DFT results

ordered InSb$_{0.25}$As$_{0.75}$ [P-43m] | PBEsol | unit cell volume 236.7 Å³ | number of atoms in the cell 8 | volume per atom 29.58 Å³